Task: estimate the r2SCAN+U result for Ca3Fe2Zr2SiO12 in I41/acd.
Answer: shear modulus 64.6 GPa, Young's modulus 166 GPa, Poisson ratio 0.28, density 4.19 g/cm³, hydrostatic bulk modulus 128 GPa and universal anisotropy index 0.13

Q: What does r²SCAN give for MnYSe3 in Pnma, #62?
A: The net moment is 0.80 μB/atom.

Q: What does r²SCAN give for Fe11Si in Cmmm, #65?
A: The energy of formation is -0.09 eV/atom.

Q: What does r2SCAN+rVV10 give for YLa3S6 in R-3, #148 (for T = 300 K)?
A: The frequency below which heat is carried (50%) is 36 cm-1 and the frequency below which heat is carried (90%) is 93 cm-1.

Q: What does r²SCAN give for RuKRb2OF5 in I4mm, #107?
A: The field gradient Vzz (Rb) is -0.90 ×10²¹ V/m², the field gradient's asymmetry (Rb) is 0.57, the quadrupole coupling size (Rb) is 2.90 MHz, the highest NQR line (Rb) is 1.53 MHz, the field gradient Vzz (K) is -0.40 ×10²¹ V/m² and the field gradient's asymmetry (K) is 0.00.

Task: estimate the Stillinger-Weber (force field) result for Zn8SeTe7 in P-4m2.
Answer: elastic constant C44 25.41 GPa, Poisson's ratio (Hill average) 0.326, longitudinal speed of sound in a polycrystal 3.957 km/s, transverse speed of sound in a polycrystal 2.012 km/s and elastic Debye temperature 222.1 K

Task: estimate the r²SCAN result for the (110) facet of Zr3Si in P4_2/n, #86 (terminated by 2 Zr over ZrSi).
Answer: tensile surface stress averaged over directions 1.1 N/m

Task: estimate the r²SCAN result for MgLa14Sr in P4/mmm, #123.
Answer: states at the Fermi level per eV per atom of its element (Sr 4d) 0.64, states at the Fermi level per eV per atom of its element (La 5d) 1.22 and states at the Fermi level per eV per atom of its element (La 4f) 0.12